Computed values

Q: What does PET-OMAD-S (machine-learned potential) give for In1 Li2 Pt1 (space group F4̄3m, no. 216)?
A: The unit cell volume is 249.4 Å³, the number of formula units Z is 4 and the volume per atom is 15.59 Å³.

Q: What does MACE-MPA-0 (machine-learned potential) give for PtMn3 (space group Pm-3m) (remark: not the ground state)?
A: The unit cell volume is 53.91 Å³, the number of atoms in the cell is 4 and the volume per atom is 13.48 Å³.

Q: What does HISS give for Ag1 Hf2 W1 (space group P4/mmm, no. 123)?
A: The unit cell volume (Z = 1) is 77.24 Å³.

Task: estimate the PBEsol result for Mo4 Ni3 Rh3 (space group P3m1, no. 156).
Answer: unit cell volume (10 atoms) 135.3 Å³

Task: estimate the SCAN result for B1 InN.
Answer: unit cell volume (8 atoms) 100.3 Å³ and volume per atom 12.54 Å³

Q: What does vdW-DF-cx give for Pd4 Se5 Sn1 Te5 (space group P3m1, no. 156)?
A: The unit cell volume (15 atoms) is 351.3 Å³.

Q: What does PBE give for Sc2NiSi (space group Amm2)?
A: The unit cell volume (Z = 2) is 140.7 Å³ and the volume per atom is 17.59 Å³.

Task: estimate the r2SCAN+rVV10 result for Ca1 Te6 Y5 (space group C2/m, no. 12).
Answer: unit cell volume (Z = 2) 701.3 Å³

Task: estimate the r²SCAN result for Ag1 Ca6 In5 (space group P2/m, no. 10).
Answer: unit cell volume (Z = 1) 333.4 Å³

Q: What does PBE give for Os1 Rh1 Ta2 (space group P4/mmm, no. 123)?
A: The unit cell volume is 64.52 Å³, the number of formula units Z is 1 and the volume per atom is 16.13 Å³.

Task: estimate the PET-MAD-S 1.6 (machine-learned potential) result for S3 Se1 Te2 Zn6 (space group Cm, no. 8).
Answer: unit cell volume 551.4 Å³ and number of atoms in the cell 24

Task: estimate the PBEsol result for Ag1 Cs1 Mg1 Se2 (space group Cmme, no. 67).
Answer: unit cell volume 582.1 Å³ and number of formula units Z 4

Q: What does PBEsol give for Hf1 Ni2 Sb1 (space group P6₃/mmc, no. 194)?
A: The unit cell volume (Z = 2) is 122.3 Å³.

Q: What does PET-OMat-S (machine-learned potential) give for Ni5 Pd1 Ti2 (space group C222, no. 21)?
A: The unit cell volume is 197.8 Å³ and the number of atoms in the cell is 16.

Q: What does HSE06 give for Ta10IrPd (space group P-1)?
A: The unit cell volume is 208.0 Å³, the number of formula units Z is 1 and the volume per atom is 17.33 Å³.

Task: estimate the r²SCAN result for Heusler ZrNi₂Ga.
Answer: unit cell volume (Z = 4) 222.8 Å³